r2SCAN+U gives MnIrO₄ (Cmmm) a heat of formation of -1.43 eV/atom.

MACE-MPA-0 (machine-learned potential) gives CaMgPt₂Al₂ (P3̄m1) a heat of formation of -0.89 eV/atom.